## rhombohedral Au₁₅Ag₂Ba₂ [R-3m, No. 166]
DFT-r2SCAN results
distance to the convex hull: 6 meV/atom
cohesive energy Ec: 3.54 eV/atom
total DOS at the Fermi energy: 0.20 per eV per atom
γ_band: 9.1 mJ/(mol K²)
D_calc: 14.74 g/cm^3
energy of formation including the spin-orbit interaction: -0.325 eV/atom

## monoclinic Zn₁₁CuMg [C2/m, No. 12]
DFT-r2SCAN results
distance to the convex hull: 37 meV/atom
cohesive energy Ec: 1.71 eV/atom
total DOS at the Fermi energy: 0.33 per eV per atom
γ_band: 10.1 mJ/(mol K²)
D_calc: 7.02 g/cm^3

## tetragonal In₃Gd₅O [I4/mcm, No. 140]
DFT-r2SCAN results
distance to the convex hull: 0.0 meV/atom
cohesive energy Ec: 4.48 eV/atom
total DOS at the Fermi energy: 0.59 per eV per atom
γ_band: 12.60 mJ/(mol K²)
D_calc: 7.85 g/cm^3

## tetragonal ordered Pd₃Ga₀.₇₅Al₀.₂₅ [P4/mmm, No. 123]
DFT-r2SCAN results
distance to the convex hull: 60 meV/atom
cohesive energy Ec: 4.32 eV/atom
total DOS at the Fermi energy: 0.79 per eV per atom
γ_band: 7.48 mJ/(mol K²)
D_calc: 10.74 g/cm^3

## cubic GaCuCoSc [F-43m, No. 216]
DFT-r2SCAN results
distance to the convex hull: 72 meV/atom
cohesive energy Ec: 4.22 eV/atom
total DOS at the Fermi energy: 0.42 per eV per atom
γ_band: 4.00 mJ/(mol K²)
D_calc: 6.92 g/cm^3

## RuRhAlGe [F-43m]
DFT-r2SCAN results
distance to the convex hull: 99 meV/atom
cohesive energy Ec: 5.43 eV/atom
total DOS at the Fermi energy: 0.27 per eV per atom
γ_band: 2.52 mJ/(mol K²)
D_calc: 9.40 g/cm^3

## orthorhombic Ni₅MgAs₃ [Cmcm, No. 63]
DFT-r2SCAN results
distance to the convex hull: 46 meV/atom
cohesive energy Ec: 4.03 eV/atom
total DOS at the Fermi energy: 0.47 per eV per atom
γ_band: 9.90 mJ/(mol K²)
D_calc: 7.00 g/cm^3

## hexagonal Sn₃Pd₂ [P6₃/mmc, No. 194]
DFT-r2SCAN results
distance to the convex hull: 3 meV/atom
cohesive energy Ec: 4.00 eV/atom
total DOS at the Fermi energy: 0.30 per eV per atom
γ_band: 3.50 mJ/(mol K²)
D_calc: 8.79 g/cm^3
energy of formation including the spin-orbit interaction: -0.395 eV/atom

## tetragonal RhCo₂MgC [P4/mmm, No. 123]
DFT-r2SCAN results
distance to the convex hull: 101 meV/atom
cohesive energy Ec: 4.93 eV/atom
total DOS at the Fermi energy: 0.36 per eV per atom
γ_band: 4.20 mJ/(mol K²)
D_calc: 7.29 g/cm^3

## monoclinic V₅ScSi₅ [C2/m, No. 12]
DFT-r2SCAN results
distance to the convex hull: 20 meV/atom
cohesive energy Ec: 5.25 eV/atom
total DOS at the Fermi energy: 0.53 per eV per atom
γ_band: 13.8 mJ/(mol K²)
D_calc: 4.88 g/cm^3

## orthorhombic InMgBa₂ [Cmcm, No. 63]
DFT-r2SCAN results
distance to the convex hull: 0.0 meV/atom
cohesive energy Ec: 2.42 eV/atom
total DOS at the Fermi energy: 0.62 per eV per atom
γ_band: 5.80 mJ/(mol K²)
D_calc: 4.44 g/cm^3

## GdPtGe [Pnma]
DFT-r2SCAN results
distance to the convex hull: 14 meV/atom
cohesive energy Ec: 5.70 eV/atom
total DOS at the Fermi energy: 0.44 per eV per atom
γ_band: 3.12 mJ/(mol K²)
D_calc: 11.89 g/cm^3
energy of formation including the spin-orbit interaction: -1.161 eV/atom

## orthorhombic PdMnNiS₄ [Imma, No. 74]
DFT-r2SCAN results
distance to the convex hull: 73 meV/atom
cohesive energy Ec: 3.96 eV/atom
total DOS at the Fermi energy: 0.39 per eV per atom
γ_band: 6.44 mJ/(mol K²)
D_calc: 4.96 g/cm^3

## hexagonal Cr₄GeAsN₂ [P-6m2, No. 187]
DFT-r2SCAN results
distance to the convex hull: 140 meV/atom
cohesive energy Ec: 4.18 eV/atom
total DOS at the Fermi energy: 0.15 per eV per atom
γ_band: 2.88 mJ/(mol K²)
D_calc: 6.67 g/cm^3

## cubic Cr₄GaCuTe₈ [F-43m, No. 216]
r²SCAN+rVV10 results
distance to the convex hull: 0.0 meV/atom
cohesive energy Ec: 3.43 eV/atom
total DOS at the Fermi energy: 0.08 per eV per atom
γ_band: 2.7 mJ/(mol K²)
D_calc: 6.28 g/cm^3
energy of formation including the spin-orbit interaction: -0.412 eV/atom

## AgCu3Se3 [R-3]
DFT-r2SCAN results
distance to the convex hull: 36 meV/atom
cohesive energy Ec: 3.31 eV/atom
total DOS at the Fermi energy: 0.65 per eV per atom
γ_band: 10.71 mJ/(mol K²)
D_calc: 6.66 g/cm^3

## Ca2Cu4Ga3Ge [P-4m2]
DFT-r2SCAN results
distance to the convex hull: 52 meV/atom
cohesive energy Ec: 3.55 eV/atom
total DOS at the Fermi energy: 0.36 per eV per atom
γ_band: 8.4 mJ/(mol K²)
D_calc: 5.87 g/cm^3

## orthorhombic ordered CaIn₁.₅Ga₀.₅ [Pmm2, No. 25]
DFT-r2SCAN results
distance to the convex hull: 108 meV/atom
cohesive energy Ec: 2.85 eV/atom
total DOS at the Fermi energy: 0.42 per eV per atom
γ_band: 2.97 mJ/(mol K²)
D_calc: 5.28 g/cm^3

## Hf7As4 [C2/m]
DFT-r2SCAN results
distance to the convex hull: 5 meV/atom
cohesive energy Ec: 6.04 eV/atom
total DOS at the Fermi energy: 0.44 per eV per atom
γ_band: 11.4 mJ/(mol K²)
D_calc: 12.22 g/cm^3
energy of formation including the spin-orbit interaction: -0.954 eV/atom

## cubic AlPd [P2₁3, No. 198]
DFT-r2SCAN results
distance to the convex hull: 0.0 meV/atom
cohesive energy Ec: 4.77 eV/atom
total DOS at the Fermi energy: 0.25 per eV per atom
γ_band: 1.20 mJ/(mol K²)
D_calc: 7.70 g/cm^3
experiment: AlPd (rhombohedral, R-3): density 7.75 g/cm³ (298 K, X-ray density, X-ray diffraction)

## hexagonal Al₂Ag₃Ca [P6/mmm, No. 191]
DFT-r2SCAN results
distance to the convex hull: 35 meV/atom
cohesive energy Ec: 3.22 eV/atom
total DOS at the Fermi energy: 0.35 per eV per atom
γ_band: 4.92 mJ/(mol K²)
D_calc: 5.87 g/cm^3

## Sr3Zn2In [Cmmm]
DFT-r2SCAN results
distance to the convex hull: 48 meV/atom
cohesive energy Ec: 2.08 eV/atom
total DOS at the Fermi energy: 0.65 per eV per atom
γ_band: 9.12 mJ/(mol K²)
D_calc: 4.56 g/cm^3

## monoclinic CaSr₃Ba₃ [C2/m, No. 12]
DFT-r2SCAN results
distance to the convex hull: 77 meV/atom
cohesive energy Ec: 1.90 eV/atom
total DOS at the Fermi energy: 1.10 per eV per atom
γ_band: 18.20 mJ/(mol K²)
D_calc: 2.75 g/cm^3

## tetragonal IrCo₃Fe₄ [P4/mmm, No. 123]
DFT-r2SCAN results
distance to the convex hull: 13 meV/atom
cohesive energy Ec: 5.20 eV/atom
total DOS at the Fermi energy: 0.49 per eV per atom
γ_band: 9.28 mJ/(mol K²)
D_calc: 10.2 g/cm^3
energy of formation including the spin-orbit interaction: -0.200 eV/atom

## monoclinic Nb₅Ta₆ [C2/m, No. 12]
DFT-r2SCAN results
distance to the convex hull: 5 meV/atom
cohesive energy Ec: 7.26 eV/atom
total DOS at the Fermi energy: 1.27 per eV per atom
γ_band: 33.0 mJ/(mol K²)
D_calc: 12.97 g/cm^3
energy of formation including the spin-orbit interaction: -0.004 eV/atom

## hexagonal Ga₅IrZr₃ [P-62m, No. 189]
DFT-r2SCAN results
distance to the convex hull: 0.0 meV/atom
cohesive energy Ec: 5.01 eV/atom
total DOS at the Fermi energy: 0.33 per eV per atom
γ_band: 6.93 mJ/(mol K²)
D_calc: 8.67 g/cm^3
energy of formation including the spin-orbit interaction: -0.741 eV/atom

## cubic Zn₇Mo [Fm-3m, No. 225]
DFT-r2SCAN results
distance to the convex hull: 23 meV/atom
cohesive energy Ec: 2.01 eV/atom
total DOS at the Fermi energy: 0.27 per eV per atom
γ_band: 5.20 mJ/(mol K²)
D_calc: 8.05 g/cm^3

## HfZrNb2Si2 [I4mm]
DFT-r2SCAN results
distance to the convex hull: 19 meV/atom
cohesive energy Ec: 6.48 eV/atom
total DOS at the Fermi energy: 0.45 per eV per atom
γ_band: 6.36 mJ/(mol K²)
D_calc: 7.91 g/cm^3
energy of formation including the spin-orbit interaction: -0.771 eV/atom

## Rb3Sn4Cl12 [Im-3]
r²SCAN+rVV10 results
distance to the convex hull: 84 meV/atom
cohesive energy Ec: 3.23 eV/atom
total DOS at the Fermi energy: 0.14 per eV per atom
γ_band: 6.3 mJ/(mol K²)
D_calc: 3.09 g/cm^3
energy of formation including the spin-orbit interaction: -1.533 eV/atom

## orthorhombic Ni₃CoLa₄ [Pmm2, No. 25]
DFT-r2SCAN results
distance to the convex hull: 53 meV/atom
cohesive energy Ec: 4.46 eV/atom
total DOS at the Fermi energy: 0.75 per eV per atom
γ_band: 14.24 mJ/(mol K²)
D_calc: 7.24 g/cm^3

## Tb16B4Br23 [C2/m]
r²SCAN+rVV10 results
distance to the convex hull: 1 meV/atom
total DOS at the Fermi energy: 0.12 per eV per atom
γ_band: 12.5 mJ/(mol K²)
D_calc: 6.08 g/cm^3
total magnetization excluding 4f moments: 1 μB per formula unit

## hexagonal Ti₅Ge₃ [P6₃/mcm, No. 193]
DFT-r2SCAN results
distance to the convex hull: 0.0 meV/atom
cohesive energy Ec: 5.13 eV/atom
total DOS at the Fermi energy: 0.55 per eV per atom
γ_band: 10.40 mJ/(mol K²)
D_calc: 5.92 g/cm^3